Simulation summary

formula, space group, functional, result
AgPt₂Pd₃, "P4/mmm, #123", r²SCAN, field gradient Vzz (Ag) -1.37 ×10²¹ V/m²; field gradient's asymmetry (Ag) 0.00
Cs₅PTe, "P4/mmm, #123", r²SCAN+rVV10, field gradient Vzz (P) 0.53 ×10²¹ V/m²; field gradient's asymmetry (P) 0.00; field gradient Vzz (Te) -1.31 ×10²¹ V/m²; field gradient's asymmetry (Te) 0.00
K2SrPuO4, P2/m, r²SCAN+U, field gradient Vzz (Sr) 10.1 ×10²¹ V/m²; field gradient's asymmetry (Sr) 0.65; quadrupole coupling size (Sr) 74.5 MHz; highest NQR line (Sr) 12.0 MHz
MnCsI₂Cl, "P4/mmm, #123", r²SCAN+U+rVV10, field gradient Vzz (Cs) -0.27 ×10²¹ V/m²; field gradient's asymmetry (Cs) 0.00; quadrupole coupling size (Cs) 0.022 MHz; highest NQR line (Cs) 0.005 MHz; field gradient Vzz (Mn) -2.91 ×10²¹ V/m²; field gradient's asymmetry (Mn) 0.00
TlCuNpBr6, P-31c, r²SCAN+U+rVV10, field gradient Vzz (Br) -11.5 ×10²¹ V/m²; field gradient's asymmetry (Br) 0.41; quadrupole coupling size (Br) 86.1 MHz; highest NQR line (Br) 44.3 MHz
SnRbCs₂F₆, "R3̄m, #166", r²SCAN, field gradient Vzz (Rb) -1.73 ×10²¹ V/m²; field gradient's asymmetry (Rb) 0.00; quadrupole coupling size (Rb) 5.58 MHz; highest NQR line (Rb) 2.79 MHz
CaAg₂Cs₃Cl₉, "P3̄m1, #164", r²SCAN+rVV10, field gradient Vzz (Ag) -0.53 ×10²¹ V/m²; field gradient's asymmetry (Ag) 0.00; field gradient Vzz (Ca) -0.54 ×10²¹ V/m²; field gradient's asymmetry (Ca) 0.00; quadrupole coupling size (Ca) 0.535 MHz; highest NQR line (Ca) 0.115 MHz
Sr(ClO₄)₂·4H₂O, "P1̄, #2", r²SCAN+rVV10, field gradient Vzz (Sr) 4.85 ×10²¹ V/m²; field gradient's asymmetry (Sr) 0.37; quadrupole coupling size (Sr) 35.8 MHz; highest NQR line (Sr) 5.89 MHz
MnTlCl₃, "Pnma, #62", r²SCAN+U, field gradient Vzz (Tl) 3.65 ×10²¹ V/m²; field gradient's asymmetry (Tl) 0.70; field gradient Vzz (Mn) 0.171 ×10²¹ V/m²; field gradient's asymmetry (Mn) 0.29; quadrupole coupling size (Mn) 1.37 MHz; highest NQR line (Mn) 0.403 MHz
In₃Cu₈Sc, "R3m, #160", r²SCAN, field gradient Vzz (Sc) -0.99 ×10²¹ V/m²; field gradient's asymmetry (Sc) 0.00; quadrupole coupling size (Sc) 5.25 MHz; highest NQR line (Sc) 1.12 MHz
VSr₂F₆, "P2₁/c, #14", r²SCAN+U, field gradient Vzz (Sr) -4.71 ×10²¹ V/m²; field gradient's asymmetry (Sr) 0.28; quadrupole coupling size (Sr) 34.7 MHz; highest NQR line (Sr) 5.75 MHz; field gradient Vzz (V) -1.57 ×10²¹ V/m²; field gradient's asymmetry (V) 0.66
La2SbS5, Pbam, r²SCAN, field gradient Vzz (La) 6.32 ×10²¹ V/m²; field gradient's asymmetry (La) 0.59; quadrupole coupling size (La) 31.5 MHz; highest NQR line (La) 6.50 MHz; field gradient Vzz (Sb) -0.94 ×10²¹ V/m²; field gradient's asymmetry (Sb) 0.65